At the EAM (force field) level, Zr8Pt2CuNi (space group I4/mmm) shows a unit cell volume of 470.9 Å³, a number of formula units Z of 2 and a volume per atom of 19.62 Å³.

According to DFT-PBEsol, RuB (space group P63/mmc) has a unit cell volume of 39.82 Å³ and a number of atoms in the cell of 4.